Computed values

[r2SCAN] Y3Ag2Ga4 (C2/m): reflectivity at 450 nm = 46 %, reflectivity at 550 nm = 51 %, reflectivity at 633 nm = 55 %, reflectivity at 650 nm = 56 %
[r2SCAN+rVV10] La8PTe4S3 (R-3m): bare plasma frequency ωpl = 2.38 eV, RMS Fermi velocity = 4.35 ×10⁵ m/s, resistivity–mean free path product (ρλ) = 40.5 ×10⁻¹⁶ Ω m², minimum unscreened plasma frequency = 1.55 eV, max. plasma freq. = 2.70 eV, best-axis ρλ = 32.2 ×10⁻¹⁶ Ω m²
[PBEsol] Cd₂HgBe₂Te₅ (R3m, rhombohedral): electron effective mass = 0.09 m_0
[r2SCAN] Rb2TiO3 (C2/c): EST (electron) = 0.48 eV, electron polaron level below the CBM = 1.79 eV, energy level below the CBM of an electron self-trapped on Ti = 1.79 eV
[HSE06 + spin-orbit coupling] In0.625Ga0.375As0.8125P0.1875/InP on InP(001): conduction band offset of InP with respect to In₀.₆₂₅Ga₀.₃₇₅As₀.₈₁₂₅P₀.₁₈₇₅ = 0.288 eV, valence band offset of In₀.₆₂₅Ga₀.₃₇₅As₀.₈₁₂₅P₀.₁₈₇₅ with respect to InP = 0.370 eV, computed band gap of In₀.₆₂₅Ga₀.₃₇₅As₀.₈₁₂₅P₀.₁₈₇₅ = 0.725 eV, computed band gap of InP = 1.384 eV
[r2SCAN+rVV10] C₂₀H₂₂N₂NiO₁₀S₂ (P1̄, triclinic): electron effective mass = 4.80 m_0
[r2SCAN shifted to the HSE06 gap] Sr₃La(CN₂)₂F₅ (Cm, monoclinic): zero-frequency electronic refractive index = 1.75, ion-clamped dielectric constant = 3.06, real part of the complex refractive index at 589 nm = 1.77, birefringence in the long-wavelength limit = 0.235, optical birefringence at 589 nm = 0.257, Abbe coefficient = 43
[HSE06] brannerite-type zinc metavanadate, Li atom occupying a Zn lattice site: (+3/+2) defect level above the top of the valence band = 0.02 eV, (+3/+2) defect level below the bottom of the conduction band = 3.80 eV
[HSE06 + spin-orbit coupling] La₃SnO₆ (Cmc2₁, orthorhombic), positive charge carriers (holes): maximum PF/τ at 600 K = 0.27 ×10¹⁰ W/(m K² s), maximum PF/τ at 900 K = 0.088 ×10¹⁰ W/(m K² s)
[r2SCAN] Ag₂CdSiSe₄ (I4̄2m, tetragonal): no = 2.680, refractive index for light polarized along the c axis = 2.698
[HSE06] YFeAl4 (Pmma): near-Fermi-level density of states (DOS, window half-width ≈ 0.4 eV) = 0.371 states/eV per atom
[r2SCAN+rVV10] amorphous Ga₂O₃–GeO₂–WO₃ (34.2 mol% Ga₂O₃, 38.9 mol% GeO₂, 26.8 mol% WO₃) (remark: a learned potential made the glass; the cells have voids; this method failed its lab check; its conductivities tend to be low): thermal conductivity (Allen-Feldman, 600 K) = 0.645 W m-1 K-1
[HSE06] Cs₂CuAmCl₆ (Fm3̄m, cubic): computed Eg (direct) = 1.23 eV
[r2SCAN] Ba₂Ca₂Ni₃C₅(201̄) slab (C2/m, monoclinic), terminated by a half-occupied layer of NiC over Ba: work function φ = 2.65 eV
[r2SCAN] Au₂P₇ (C2/m, monoclinic): r2SCAN band gap without spin-orbit coupling = 0.67 eV
[r2SCAN + spin-orbit coupling] stephanite (Ag₅SbS₄), free carriers (electrons) (remark: The undoped crystal's own electrons and holes change the coefficient by 10 μV/K or more up to 10¹⁸ per cm³ at 900 K, and the second set's often at heavier doping and lower temperature too. Those values hang on the gap, and on giving electrons and holes the same relaxation time. r2SCAN usually makes a gap too narrow. HSE06 gives these bands a gap of 1.54 eV): maximum PF/τ at 900 K = 24 ×10¹⁰ W/(m K² s)
[r2SCAN] LaNi3As2 (C2/m): number of 4s electrons per arsenic atom in filled states = 1.5, As 4s-band center vs. EF (occupied states) = -12.05 eV, number of 4p electrons per arsenic atom in filled states = 3.7, As 4p-band center vs. EF (occupied states) = -4.37 eV
[r2SCAN] CoRuZnGe (F4̄3m, cubic): absorptive part of the interband relative permittivity at 3 eV = 10, absorptive part of the interband relative permittivity at 5 eV = 6.2
[r2SCAN+rVV10] C7H7AgO3S (P21/c): ΔEf = -0.30 eV/atom
[PBEsol] LaZn₃In (C2/m, monoclinic), Cd atom occupying a Zn lattice site (4-fold site), 1 out of 18: lattice parameter a = 6.186 Å, lattice parameter b = 10.80 Å, lattice constant c = 6.167 Å, average bond length at the dopant site (4 nearest neighbors) = 2.659 Å, per-atom volume change ΔV/V0 = 1.087 %
[r2SCAN+rVV10] KTaI₆ (F4̄3m, cubic): E_hull = 60 meV/atom, atomization energy per atom = 3.01 eV/atom, theoretical density = 4.56 g/cm^3, ΔHf (incl. SOC) = -0.751 eV/atom
[r2SCAN+U] Ag₂MnTeO₆ (R3, rhombohedral): electron density-of-states effective mass = 0.38 m_0, effective density of states for electrons at T = 300 K = 6e+18 per cm³, ΔE to next CB (same spin) = 1.10 eV, absolute energy difference between the majority- and minority-spin conduction band edges = 0.12 eV, effective mass (holes) = 3.5 m_0, mdh* = 10 m_0
[r2SCAN+rVV10] amorphous Ge₅Te₈₅Se₁₀ (at.%) (remark: a learned potential made the glass; this method failed its lab check; its conductivities tend to be low): Allen–Feldman thermal conductivity κAF at 300 K = 0.140 W m-1 K-1, heat diffusivity at 300 K = 0.123 mm²/s
[a dielectric-dependent hybrid + spin-orbit coupling] BaSnO₃/SrHfO₃ interface, (001) orientation, at the in-plane lattice constant of SrHfO₃ (remark: this method failed a lab check: barrier for electrons): conduction band offset of SrHfO₃ with respect to BaSnO₃ = 3.248 eV
[r2SCAN] ZGP (P4̄m2, tetragonal): electron density-of-states effective mass = 0.30 m_0, effective density of states for electrons at T = 300 K = 4.1e+18 per cm³, splitting between the lowest and second-lowest conduction bands = 2.29 eV, effective mass (holes) = 0.34 m_0, mdh* = 0.88 m_0, VB effective density of states at 300 K = 2.1e+19 per cm³; vs expt.: ZnGeP2 (I-42d): hole mass = 0.5 m_e (260 to 430 K, transport)
[r2SCAN+rVV10] C₁₇H₁₃ClFNO₃ (P1̄, triclinic): E_hull = 336 meV/atom, atomization energy per atom = 5.08 eV/atom, theoretical density = 1.52 g/cm^3
[LDA] HfNbCS (P3̄m1, trigonal): computed band-gap energy = 0.00 eV
[r2SCAN] ScZr₂Ge₆ (P6/mmm, hexagonal): theoretical density = 6.425 g/cm^3, average nearest-neighbor distance = 2.673 Å, lattice parameter a = 7.479 Å, lattice constant c = 3.538 Å, mean distance d_avg of the 3 nearest atoms from the Ge site = 2.493 Å
[HSE06] TaNbInC (P3̄m1, trigonal): atomic volume = 15.5 A^3/atom
[r2SCAN] Zr₂CdIn (Cmmm, orthorhombic): absorptive part of the interband relative permittivity at 3 eV = 14, absorptive part of the interband relative permittivity at 5 eV = 9.5
[r2SCAN+U] Li₁₆Fe₈CrB₇O₃₂ (P1, triclinic): maximum atomic magnetic moment μ_max = 3.77 μ_B, saturation magnetisation μ_0M_s = 0.00 T
[r2SCAN] La₃PtO₇ (Cmcm, orthorhombic): one-dimensional r.m.s. amplitude of vibration of lanthanum atoms at 0 K = 0.036 Å, one-dimensional r.m.s. amplitude of vibration of platinum atoms at 0 K = 0.026 Å, one-dimensional r.m.s. amplitude of vibration of oxygen atoms at 0 K = 0.060 Å